Computed values

[r2SCAN+rVV10] C₈H₁₀N₁₆O₅ (C2/c): b-axis electron effective mass = 3.1 m₀, electron effective mass along a = 9.5 m₀
[r2SCAN+rVV10 with HSE06 band edges] K2AgSb (Cmcm), C on Sb's site: zero-phonon line energy E_ZPL for capture of a hole by the defect with charge -1 = 1.36 eV, structural relaxation energy after a defect of charge -1 captures a hole = 0.16 eV, photoluminescence peak energy for radiative recombination of a valence-band hole with the defect in charge state -1 = 1.20 eV, full width at half maximum of the emission band at 300 K for hole capture at charge -1 = 0.21 eV
[hybrid DFT (HSE06)] TiNi5Si (P4/mmm): D(E) averaged from about 0.4 eV below to about 0.4 eV above E_F = 0.243 states/eV per atom
[DFT (r2SCAN)] FeRuSi₂ (Pmma): mean atoms-in-molecules (AIM) charge on Fe = -0.38 e, mean atoms-in-molecules (AIM) charge on Ru = -0.92 e, mean atoms-in-molecules (AIM) charge on Si = 0.65 e
[r2SCAN+rVV10 shifted to the HSE06 gap] Cs2RbLaBr6 (P21/c): zero-frequency electronic refractive index = 1.67, ion-clamped dielectric constant = 2.78, index of refraction at 589 nm = 1.69, zero-frequency electronic birefringence Δn(0) = 0.009, birefringence Δn at 589 nm = 0.010, Abbe number V_d = 37
[rSCAN] Na₂Al₂As₃ (P2₁/c): calculated lowest direct bandgap = 1.551 eV
[HSE06, with the vacuum from r2SCAN+rVV10] Na₂HfCl₆ (R-3), (0001) surface plane: EA (HSE06, most stable surface) = 3.32 eV
[PET-OMAD-S (machine-learned potential)] B₇P₄Sb₃ (R3m): lowest Γ-point phonon frequency excluding acoustic modes (imaginary reported as negative) = 58.04 cm^-1
[DFT (r2SCAN)] Zr₂RuPtSb₂ (I-42d): ion-clamped dielectric constant = 16.0, ε_ion = 7.44, refr. index = 4.01, optical anisotropy Δn = 0.004, below-bandgap Fresnel reflectance = 0.361, electronic polarizability volume = 25.4 Å³ per formula unit
[DFT (r2SCAN)] BaNpO₄(OH)·H₂O (P-1): elastic tensor component C11 = 83.0 GPa, elastic tensor component C12 = 26.1 GPa, elastic tensor component C13 = 45.6 GPa, elastic tensor component C22 = 73.1 GPa, elastic tensor component C23 = 38.6 GPa, elastic tensor component C33 = 90.6 GPa
[optB88-vdW] HfZr₃Sb₂As₂ (P3m1) (remark: doubtful): D(E) averaged from about 0.2 eV below to about 0.2 eV above E_F = 0.265 states/eV per atom
[r2SCAN+rVV10] K₂Cr₂GeSe₆ (C2/m): ⟨μ_spin(Cr)⟩ including induced moments = 3 μB
[r2SCAN with HSE06 band edges] LuBi(BO3)2 (R-3), N on O's site (remark: further charges may be stable): number of unpaired electrons in the +1 charge state = 0.00, number of unpaired electrons in the 0 charge state = 1, number of unpaired electrons in the -1 charge state = 0.00
[DFT (r2SCAN)] CuPt₂S₄ (P2/m), at T = 600 K: phonon frequency below which 50% of the heat is carried for a grain size of 100 nm = 55 cm^-1, phonon frequency below which 90% of the heat is carried for a grain size of 100 nm = 119 cm^-1
[DFT (r2SCAN)] TaCuPtPd (I-4m2): ab-plane electron-phonon resistivity at 300 K = 51.52 μΩ·cm, phonon-limited electrical resistivity ρ_c at 300 K = 158.9 μΩ·cm, e-ph coupling constant = 0.896, electronic MFP λ_e (T = 300 K) = 2.850 nm
[HSE12s] Rb₃CrTe₄ (I-43m): max. atomic spin moment m_s = 3.271 μB